Bi2 O11 Si4 (space group #13) / r2SCAN / cell volume V 542.6 Å³ / number of atoms in the cell 34
H6 Hf2 Te3 Ti1 (space group #8) / MS-PBEl / unit cell volume (Z = 2) 315.9 Å³
Ag2 Au1 In1 Sn2 (space group #115) / SevenNet-l3i5 (machine-learned potential) (remark: doubtful: it relaxed to a cell whose proportions differ from the given one's by over 8%) / conventional cell volume 147.6 Å³ / number of formula units Z 1
β-tin Si / PBE / conventional cell volume (4 atoms) 60.84 Å³
Ag2 Ir1 O4 (space group #10) / r2SCAN / volume of the unit cell (Z = 1) 117.8 Å³ / volume per atom 16.83 Å³
V (space group Im-3m) / EAM (force field) / cell volume 27.82 Å³ / number of atoms in the cell 2
CsCl-type TlBr (space group Pm-3m) / PBEsol / unit cell volume (Z = 1) 59.92 Å³
C26H10N4 (space group P-1) / r2SCAN+rVV10 / cell volume (Z = 1) 429.0 Å³ / volume per atom 10.73 Å³
Fe2 Mn1 (space group #164) / PET-OMat-S (machine-learned potential) / unit cell volume (Z = 1) 33.49 Å³
N2 W1 Zn1 (space group #194) / r2SCAN / cell volume 79.15 Å³ / number of formula units Z 2
MoSi2-type FeAl2 (space group I4/mmm) / PBEsol / unit cell volume 74.81 Å³ / number of atoms in the cell 6
B2 NiAl (space group #221) / r2SCAN+rVV10 / unit-cell volume 23.31 Å³ / number of atoms in the cell 2
Ge1 La2 Pd3 (space group #69) / r2SCAN / unit cell volume (48 atoms) 1095 Å³ / volume per atom 22.82 Å³
Ag1 Sb2 Zr1 (space group #59) / r2SCAN / cell volume V (8 atoms) 186.6 Å³
Ag2 As1 Cu1 O4 (space group #1) / PBEsol / cell volume V (8 atoms) 105.5 Å³
CuMn(CO3)2 (space group C2/m) / r2SCAN+U / conventional cell volume (Z = 2) 231.0 Å³ / volume per atom 11.55 Å³